First-principles data

[HSE06 hybrid DFT] YScO₃ [P6₃cm], (10-10) surface plane, O-terminated, with YScO, O and YScO₃ beneath, from the bulk band edges: surface ionization potential = 5.91 eV
[r2SCAN+rVV10 with HSE06 band edges] AgInO₂(01-12) with a PtCoO₂(0001) overlayer (remark: this method failed a lab check: a barrier's change between two metals on one substrate): n-type Schottky barrier height = 0.0738 eV, p-type Schottky barrier height = 1.54 eV
[r2SCAN+U+rVV10] Mn₅O₉F [P1], temperature: 300 K: lattice component of thermal conductivity (κl) = 36 W/m·K, lattice contribution to thermal conductivity in the isotopically pure limit = 36 W/m·K, lattice thermal conductivity κL for 100 nm grains = 20 W/m·K, lattice contribution to the thermal diffusivity = 13 mm²/s, isochoric volumetric heat capacity = 2.74 MJ/(m³ K), Cv-weighted anharmonic phonon linewidth as % of frequency = 0.58
[r2SCAN meta-GGA] Co₂UN₂ [P4mm] (remark: the magnetic order is undecided): largest atomic magnetic moment = 2.05 μ_B, saturation magnetization = 0.60 T, Fermi-level spin polarization magnitude = 72 %
[r2SCAN meta-GGA] MgMnSn₄ [I4/mcm]: N(EF) with SOC = 0.45 per eV per atom
[r2SCAN meta-GGA] LiSH [Pmc2₁]: theoretical VBM–CBM gap = 3.98 eV
[r2SCAN meta-GGA] Rb₂LiPO₄ [Cmc2₁]: bulk elastic modulus = 40 GPa
[r2SCAN meta-GGA] YSc₂Te₄ [C2/m]: shortest nearest-neighbor distance = 2.906 Å